First-principles data

At the r²SCAN+D3(BJ) level, Al$_{2}$Ba$_{2}$O$_{5}$ (C2/m) shows a unit-cell volume of 251.5 Å³ and a number of atoms in the cell of 18.

At the r²SCAN+rVV10 level, BaHSn (Cmcm) shows a unit cell volume of 321.8 Å³, a number of formula units Z of 4 and a volume per atom of 26.82 Å³.

At the DFT (r2SCAN) level, C$_{2}$Pb$_{7}$ (P$\bar{1}$) shows a volume of the conventional unit cell (72 atoms) of 1917 Å³ and a volume per atom of 26.62 Å³.

According to r²SCAN+rVV10, CaCo$_{2}$NiO$_{6}$ (P$\bar{3}$1m) has a volume of the conventional unit cell of 110.8 Å³, a number of atoms in the cell of 10 and a volume per atom of 11.08 Å³.